Calculated properties

When AgCuZnSnSe4 (space group I-4) is calculated with r2SCAN+rVV10, the unit cell volume (16 atoms) is 389.0 Å³ and the volume per atom is 24.31 Å³.
When PdCrSe3 (space group #11) is calculated with r2SCAN+rVV10, the cell volume V is 788.8 Å³ and the number of formula units Z is 8.
When pyrite-type silica (space group #205) is calculated with WC, the unit-cell volume (12 atoms) is 88.87 Å³.
When Sr2Mg2As2S (space group #166) is calculated with r2SCAN+rVV10, the volume of the conventional unit cell (hexagonal axes, 21 atoms) is 535.3 Å³ and the volume per atom is 25.49 Å³.
When alpha-manganese sulfide is calculated with PBE (remark: not the ground state), the unit cell volume (Z = 4) is 133.2 Å³.
When rocksalt magnesium sulfide (space group #225) is calculated with PBEsol, the unit cell volume (Z = 4) is 138.8 Å³.
We ran PBEsol on SnGe7 (space group #8) and found that its volume of the conventional unit cell (16 atoms) is 387.2 Å³ and its volume per atom is 24.20 Å³.
We ran r2SCAN on Ti2SiO5 (space group #141) and found that its unit cell volume is 372.2 Å³ and its number of atoms in the cell is 32.
We ran PBE on Lu2InN3 (space group #164) and found that its volume of the conventional unit cell is 80.68 Å³, its number of atoms in the cell is 6 and its volume per atom is 13.45 Å³.
We ran r2SCAN+rVV10 on Li2Ca3Ge2Te4Se2 (space group #166) and found that its unit-cell volume (hexagonal axes) is 1024 Å³ and its number of atoms in the cell is 39.
We ran PET-OMat-S (machine-learned potential) on ZrTiN (space group #12) and found that its volume of the unit cell (Z = 4) is 173.7 Å³.
We ran MS-PBEl on CsTaH6 (space group #148) and found that its cell volume (hexagonal axes) is 716.4 Å³ and its number of atoms in the cell is 24.
We ran r2SCAN+U on LiCa2PuO6 (space group P21/c) and found that its unit cell volume (20 atoms) is 251.2 Å³.
We ran PBEsol on CuAg3Hg2Sn2S4Se4 (space group #1) and found that its unit cell volume (Z = 1) is 395.8 Å³.
When bct indium is calculated with PBE, the conventional cell volume is 54.21 Å³ and the number of atoms in the cell is 2.
When Nb2Co (space group P-3m1) is calculated with PBEsol, the unit cell volume is 90.14 Å³ and the number of formula units Z is 2.